Q: What does PBEsol+DMFT give for RuW$_{2}$Ti$_{3}$ (P4/mmm)?
A: The electronic specific heat coefficient is 17.100 mJ/(mol K²).